Calculated properties

Sc4PI5 (space group C2/m) was studied in r²SCAN+rVV10, where its electronic DOS at the Fermi energy equals 0.33 per eV per atom.